Computed values

crystal & symmetry & method & result \\
\hline
monoclinic AuAgSe$_4$ & P2/c, no. 13 & DFT (PBEsol) & conventional cell volume (12 atoms) 266.1 Å³; volume per atom 22.18 Å³ \\
monoclinic Sr$_6$As$_2$PSe & P2$_1$/c, no. 14 & r²SCAN+rVV10 & conventional cell volume (Z = 2) 674.6 Å³; volume per atom 33.73 Å³ \\
pyrite-type manganese disulfide & - & revPBE & conventional cell volume (12 atoms) 225.5 Å³ \\
Mn2ZnAs2 & Ibam & r2SCAN meta-GGA & conventional cell volume 418.4 Å³; number of atoms in the cell 20 \\
K2TaNbO6 & Cm & DFT (PBEsol) & conventional cell volume (20 atoms) 254.8 Å³ \\
monoclinic Li$_4$HfTe$_2$I$_4$ & P2/m, no. 10 & r2SCAN meta-GGA & conventional cell volume (Z = 1) 319.8 Å³; volume per atom 29.07 Å³ \\
double perovskite WCdBa$_{2}$O$_{6}$ & - & r2SCAN meta-GGA & conventional cell volume 584.9 Å³; number of formula units Z 4 \\
sudburyite (palladium antimonide) & P6$_3$/mmc, no. 194 & SCAN & conventional cell volume 81.22 Å³; number of formula units Z 2; volume per atom 20.30 Å³ \\